Task: estimate the GAM result for CdRbP (P6₃/mmc) (keeping the KCdP lattice).
Answer: softest optical mode frequency at q = 0 (negative if unstable) 50.67 1/cm

Task: estimate the MACE-MPA-0 (machine-learned potential) result for Zr₂As (P4/nmm).
Answer: softest optical mode frequency at q = 0 (negative if unstable) 102.8 1/cm

Q: What does DFT (PBEsol) give for TlRb₂PO₄ (Imm2) (keeping the K₂TlPO₄ lattice)?
A: The softest optical mode frequency at q = 0 (negative if unstable) is 46.23 1/cm, the average high-frequency dielectric constant is 3.415 and the static refractive index n(0) averaged over directions is 1.848.

Q: What does DFT (PBEsol) give for MgBe3Se3Te (Pmm2)?
A: The softest optical mode frequency at q = 0 (negative if unstable) is 67.34 1/cm, the average high-frequency dielectric constant is 6.189 and the static refractive index n(0) averaged over directions is 2.488.

Task: estimate the hybrid DFT (HSE06) result for GaZn₂Ti (P4/mmm) (keeping the VZn₂Ga lattice).
Answer: softest optical mode frequency at q = 0 (negative if unstable) 162.7 1/cm

Task: estimate the PET-OMat-S (machine-learned potential) result for MnIrZrMg (F-43m).
Answer: softest optical mode frequency at q = 0 (negative if unstable) 112.1 1/cm

Q: What does DFT (PBEsol) give for FeCaS₂O₈ (C2/m)?
A: The softest optical mode frequency at q = 0 (negative if unstable) is 35.62 1/cm.

Q: What does BEEF-vdW give for BeCs₄As₂ (R-3m) (keeping the Cs₄BeP₂ lattice)?
A: The softest optical mode frequency at q = 0 (negative if unstable) is 31.08 1/cm.

Task: estimate the hybrid DFT (HSE06) result for CoMnHfGe (F-43m).
Answer: softest optical mode frequency at q = 0 (negative if unstable) 192.1 1/cm

Q: What does DFT (PBEsol) give for ordered In₂.₅Ga₀.₅S₄ (I-4)?
A: The softest optical mode frequency at q = 0 (negative if unstable) is 17.56 1/cm.

Task: estimate the BEEF-vdW result for AlB2-type tantalum diboride (P6/mmm) (biaxially strained by +2.4% in the (10-10) plane).
Answer: softest optical mode frequency at q = 0 (negative if unstable) 335.4 1/cm

Q: What does hybrid DFT (HSE06) give for Au₂POF₅ (Imm2) (keeping the Ag₂POF₅ lattice)?
A: The softest optical mode frequency at q = 0 (negative if unstable) is -85.13 1/cm.

Task: estimate the PET-OMat-S (machine-learned potential) result for Hf3SnO8 (C2/m).
Answer: softest optical mode frequency at q = 0 (negative if unstable) 82.00 1/cm

Task: estimate the r2SCAN+D4 result for NaLiSrSiO4 (I-4).
Answer: softest optical mode frequency at q = 0 (negative if unstable) 160.9 1/cm, average high-frequency dielectric constant 2.817, static refractive index n(0) averaged over directions 1.679 and extraordinary minus ordinary refractive index 0.026

Task: estimate the PET-MAD-S 1.6 (machine-learned potential) result for In2SeS (P2/m) (remark: doubtful: it relaxed to a cell whose proportions differ from the given one's by over 8%).
Answer: softest optical mode frequency at q = 0 (negative if unstable) 39.01 1/cm

Q: What does DFT (r2SCAN) give for ordered In₀.₁₂₅Ga₀.₁₂₅Al₀.₇₅N (P3m1)?
A: The softest optical mode frequency at q = 0 (negative if unstable) is 64.41 1/cm, the average lattice thermal conductivity at 300 K is 96.50 W/(m·K), the κ_ph(300 K) perpendicular to the c axis is 129.7 W/(m·K) and the κ_l,avg (300 K, no isotope scattering) is 99.26 W/(m·K).